Simulation summary

bismuth magnesium oxide BiMgO<sub>3</sub> [No. 146]; r²SCAN; n (E ⊥ c): 2.296; index of refraction for c-polarized light: 2.168
Ba-Ir-Ga compound BaIr<sub>4</sub>Ga<sub>6</sub> [No. 187]; r²SCAN; cell volume per atom: 17.3 Å³ per atom
MgAl2 [P63/mmc]; r²SCAN; mean imaginary part of the interband dielectric function from 800 to 2500 nm: 100
nickel tin arsenide NiSnAs [No. 31]; r²SCAN; unscreened Drude plasma frequency ħω_p: 4.86 eV; smallest eigenvalue of the unscreened plasma frequency tensor: 3.03 eV; position of the lowest plasmon resonance: 17.07 eV; fraction of incident sunlight absorbed by an opaque specimen: 39 %; visible light transmittance of a 10 nm film: 15 %; spectral width of the hyperbolic regime: 0.00 eV
Hf<sub>3</sub>GeO<sub>8</sub> [No. 121]; DD-r2SCANH with spin-orbit coupling; calculated E<sub>gap</sub>: 7.23 eV
indium gallium aluminum nitride InGa<sub>2</sub>Al<sub>2</sub>N<sub>5</sub> [No. 44], Ga<sub>Al</sub><sup>0</sup> defect, 30-atom cell, from the pure elements; PBEsol; defect formation enthalpy ΔH<sub>f</sub>: 1.77 eV
potassium strontium plutonium oxide K<sub>2</sub>SrPuO<sub>4</sub> [No. 10]; r²SCAN; energy offset ΔE to the next same-spin valence band: 0.13 eV
lanthanum gallium telluride LaGaTe<sub>2</sub> [No. 11]; r2SCAN+rVV10; energy above the ground-state hull: 23 meV per atom; atomization energy per atom: 4.33 eV/atom; theoretical density: 6.56 g/cm³; spin-orbit-corrected formation energy per atom: -1.252 eV/atom
CuY<sub>3</sub>GeS<sub>7</sub> [No. 173], Y<sub>Cu</sub> defect, in the growth that favours it most; r2SCAN with HSE06 band edges (remark: further charges may be stable); defect formation energy at mid-gap: 2.45 eV
AGGS [No. 82], F<sub>S</sub> defect, in the growth that favours it most; r2SCAN with HSE06 band edges; defect formation energy at mid-gap: 1.34 eV
PdSO4 [C2/c]; r²SCAN; palladium phonon band centre: 184 cm⁻¹; sulfur phonon band centre: 663 cm⁻¹; oxygen phonon band centre: 528 cm⁻¹
CaH4S2Br2 [C2/m]; HSE06; calculated E<sub>gap</sub>: 5.25 eV